DFT results

crystal, symmetry, case, theory, remark, result
Ba2BiGaO6 (barium bismuth gallium oxide), "Fm-3m, #225", -, DFT (r2SCAN), -, E_form -2.16 eV per atom
Pd (100) on top of orthorhombic BaTiO3 (100), -, -, r2SCAN+rVV10 with HSE06 band edges, this method failed a lab check: a barrier's change between two metals on one substrate, n-type barrier height 0.640 eV; p-type barrier height 2.88 eV
VMnGe (vanadium manganese germanide), "P-62m, #189", -, DFT (r2SCAN), -, atomic volume 14.2 Å3/atom
RaCo2CmO5, P4/mmm, -, r2SCAN+U, -, total magnetization 0.00 μB per formula unit
VMnP (vanadium manganese phosphide), "Pnma, #62", -, DFT (r2SCAN), -, shear modulus G 115 GPa; Young's modulus E 284 GPa; transverse contraction ratio 0.24; theoretical density 6.34 g cm⁻³; inverse volume compressibility 178 GPa; universal anisotropy factor AU 0.39
Zn2InPN4, "Pmn21, #31", -, DFT (r2SCAN), -, C44 70.2 GPa; C55 84.3 GPa; C66 91.4 GPa
film of PdCu3 (110) on RbYS2 (10-14), -, -, r2SCAN+rVV10, this method failed a lab check: work of separation, work of separation 1.20 J/m^2
BaIrSb2 (barium iridium antimonide), "Cmcm, #63", -, r2SCAN+rVV10, -, "CIELAB lightness L* 72; CIELAB a* (+ red, − green) 0.00; CIE 1976 b* coordinate 0.00; C* value in CIELAB color space 0.00"
Sc4TeS2, "Cmcm, #63", -, vdW-DF3-opt2, -, electronic DOS in a window of about ±0.4 eV centered on the Fermi energy 0.638 states/eV per atom
Ta4VCr5 intermetallic, "P4/mmm, #123", -, r2SCAN+rVV10, -, atomic volume 14.1 Å3/atom
Ca2(O2)Cl3, "C2/m, #12", -, hybrid DFT (HSE06), -, calculated Eg 3.60 eV
Cu2MgSiSeS3, Cm, "F on S's site, site 2a at 0.89 0 0.73", r2SCAN with HSE06 band edges, -, (−1/+1) level relative to the valence band maximum 1.60 eV; (−1/+1) level's depth below the conduction band minimum 1.09 eV
YSc2Pd4Al intermetallic, "R-3m, #166", -, DFT (r2SCAN), -, Al-site Vzz -0.82 ×10²¹ V/m²; Al-site field-gradient asymmetry parameter 0.00; Al NQCC (absolute value) 2.92 MHz; position of the highest-frequency peak in the aluminum NQR spectrum 0.876 MHz
Y2In2Al intermetallic, "C2/m, #12", -, DFT (r2SCAN), -, bulk modulus B0 67 GPa
V3B3C, "Cmcm, #63", -, DFT (r2SCAN), -, real part of the dielectric function at 633 nm -0.03; absorptive part ε2 of the complex permittivity for 633 nm light 24
Rb12WO6, R-3, -, DFT (r2SCAN), -, plasma energy (minimum over polarisation directions) 1.85 eV; intermediate-to-maximum principal plasma frequency ratio 1; fraction of incident solar radiation absorbed by a flat surface 58 %; light transmittance τv of a layer of thickness 10 nm under daylight illumination 94 %; localised surface plasmon Q factor (−ε1/ε2) for 633 nm light 0.08; reflectance at 633 nm 22 %
Au2Co2TeO6, "C2/m, #12", (010) in-plane biaxial strain of +3%, hybrid DFT (HSE06), -, largest on-site spin moment 2.716 μB
CaMg3In2 intermetallic, "C2/m, #12", -, DFT (r2SCAN), -, bulk modulus B0 39 GPa
Gd2GaSbO7, Imma, -, DFT (r2SCAN), -, electron effective mass me* along the a direction 0.37 m_e; electron effective mass along [001] 0.40 m_e; effective mass of electrons along the crystallographic b axis 0.41 m_e
film of Bi (01-12) on AgTaF6 (102), -, -, r2SCAN+rVV10, this method failed a lab check: work of separation, work of separation 0.35 J/m^2
RbInBiH (rubidium indium bismuth hydride), "R3m, #160", -, r2SCAN+rVV10, -, atomic volume 31.5 Å3/atom
FePd8 intermetallic, "I4/mmm, #139", -, DFT (r2SCAN), -, max. atomic moment 3.60 μB; Js 0.56 T; absolute value of the spin polarization at EF 64 %; ferromagnetic stabilization energy relative to the lowest competing magnetic order 108 meV per magnetic atom
α-B6O, -, "N substituting for O, growth conditions most conducive to defect formation", r2SCAN with HSE06 band edges, further charges may be stable, E_form at the VBM (q = -1) 1.68 eV
PtIn6Ge2O9, "Fm-3m, #225", holes in the valence band, r2SCAN + spin-orbit coupling, -, "S (600 K, doping 1e+18 cm⁻³) 781 μV/K; S (600 K, doping 1e+19 cm⁻³) 582 μV/K; S (600 K, doping 1e+20 cm⁻³) 384 μV/K; S (600 K, doping 1e+21 cm⁻³) 186 μV/K"
YPdCu, Cmcm, -, DFT (r2SCAN), -, free-carrier plasma frequency 4.07 eV; r.m.s. Fermi speed 4.67 ×10⁵ m/s; figure of merit ρ0λ 15.1 ×10⁻¹⁶ Ω m²; lowest plasma frequency ωp 3.17 eV; maximum plasma frequency 4.63 eV; product of resistivity and electron mean free path along the most favourable axis 12.8 ×10⁻¹⁶ Ω m²
LaPdIn4Ga2 intermetallic, "P4/mmm, #123", "neutral C interstitial, calculated in a cell of 32 atoms", DFT-PBEsol, -, electronic DOS in a window of about ±0.4 eV centered on the Fermi energy 0.337 states/eV per atom
BaRuO3 (barium ruthenium oxide), "P3m1, #156", -, DFT (r2SCAN), -, conduction-band effective mass parallel to the ab plane 4.7 m_e; electron effective mass along [001] 1.2 m_e
TiCuAu intermetallic, "I4mm, #107", -, DFT (r2SCAN), -, logarithmic volume derivative of the magnetic moment 1.60; inverse volume compressibility 157 GPa
Cu5(NH3)4(CN)6, "P21/c, #14", -, r2SCAN+rVV10, -, net magnetic moment μ 0.00 Bohr magnetons per atom
HfNbNi2 intermetallic, "R3m, #160", -, DFT (r2SCAN), the magnetic order is undecided, max. atomic moment 0.14 μB; Js 0.02 T; absolute value of the spin polarization at EF 0.00 %; ferromagnetic stabilization energy relative to the lowest competing magnetic order 1 meV per magnetic atom
MgZnGa2Al2O8, Imm2, -0.5% biaxial strain in the (001) plane, hybrid DFT (HSE06), -, calculated smallest valence-to-conduction band gap at the same k-point 5.510 eV; 50th-percentile optical transition energy 13.62 eV; total energy per atom referenced to zero strain 0.434 meV atom⁻¹; average in-plane stress (tensile positive) -1.295 GPa
AgCuAl2Se4 (silver copper aluminum selenide), "I-42m, #121", -, PET-OMat-S+D3(BJ) (machine-learned potential), -, "lowest Γ-point phonon frequency excluding acoustic modes (imaginary reported as negative) 46.76 1/cm; average κL at room temperature 1.511 W m⁻¹ K⁻¹; in-plane (⊥ c) lattice thermal conductivity at room temperature 1.788 W m⁻¹ K⁻¹; κL,c(300 K) 0.958 W m⁻¹ K⁻¹; average κL at room temperature (isotopically pure) 1.523 W m⁻¹ K⁻¹"